DFT results

r2SCAN with HSE06 band edges predicts that Yb in contact with GaP(001) (remark: this method failed a lab check: a barrier's change between two contacts on one III–V crystal; this method failed a lab check: a barrier's change between two nitrides or other such compounds on Si or Ge) has an electron injection barrier of 0.647 eV and a hole injection barrier of 1.59 eV. HISS gives Mg5Ag6Al in Immm a calculated VBM–CBM gap of 0.0 eV. r2SCAN+rVV10 gives CuTa2S6 in C2/m a ΔEf of -0.9 eV per atom. r²SCAN predicts that the (11-1) surface of BiCr2O5 in P21/c has a surface ionisation energy of 4.7 eV. r²SCAN gives B2 Fe5 Si1 Zr2 in Pm a n(B 2p) per atom summed over filled states of 2.7 and a centroid of the occupied B 2p PDOS (EF = 0) of -3.82 eV. r²SCAN predicts that Cu1 La2 Mg4 Ni1 in Amm2 has a G-modulus of 26.8 GPa, a Young modulus of 68.2 GPa, a Poisson ratio of 0.28, a D_calc of 4.52 g/cm3, an incompressibility K of 50.5 GPa and an elastic anisotropy index Aᵁ of 1.1. r²SCAN predicts that Ca1 Cu2 Pd4 in I4/mmm has a Cu–Cu nearest-neighbor distance of 2.55 Å, a Pd–Pd nearest-neighbor distance of 2.67 Å and a first-neighbor distance r(Ca–Pd) of 2.78 Å. r2SCAN with HSE06 band edges gives Ho substituting for Ca in Ca1 O8 V2 Zr1 in I-4m2 (remark: further charges may be stable) an emission FWHM at 300 K for hole capture in charge state 0 of 0.72 eV. AK13 predicts that Si5 Sn1 in Imm2 (-1.5% uniaxial strain along [001]) has a calculated VBM–CBM gap of 1.1 eV. r²SCAN gives LaIrAuGe2 in P4/nmm (remark: metallic, and in good metals electrons carry most of the heat) a B/G of 3.17, a speed of longitudinal sound waves of 4.05 km s⁻¹, a S-wave velocity VS of 1.91 km s⁻¹, an average speed of sound of 2.15 km s⁻¹, a TD of 236 K and a glass limit of κ_lat of 0.60 W m-1 K-1. r²SCAN gives Ca2 Pt9 Sr1 in R-3m a g(EF) of 0.50 per eV per atom. r²SCAN predicts that CaCu3O4 in Pm-3n has a bulk modulus of 168 GPa. HSE gives Ta 4f7/2 in trirutile magnesium tantalate a core-level-to-VBM binding energy difference of 23.19 eV. MS2 gives Al1 La2 Mg1 in Fm-3m a calculated VBM–CBM gap of 0.0 eV. r2SCAN+rVV10 predicts that a-Si0.65La0.25Al0.1O1.825 (remark: a learned potential made the glass) has a material density of 3.613 g/cm3, a Young modulus of 79.272 GPa, an avg. CN of cations of 4.840, an average bond distance of 1.979 Å and a formation energy E_f of -3.216 eV per atom. r2SCAN+SOC gives hole transport in As2 S2 Se1 in P21/c (remark: The undoped crystal's own electrons and holes change the coefficient by 10 μV/K or more up to 10¹⁸ per cm³ at 900 K, and the second set's often at heavier doping and lower temperature too. Those values hang on the gap, and on giving electrons and holes the same relaxation time. r2SCAN usually makes a gap too narrow. HSE06 gives these bands a gap of 1.80 eV) a S (600 K, doping 1e+18 cm⁻³) of 659 uV/K, a S (600 K, doping 1e+19 cm⁻³) of 461 uV/K, a S (600 K, doping 1e+20 cm⁻³) of 269 uV/K and a S (600 K, doping 1e+21 cm⁻³) of 106 uV/K.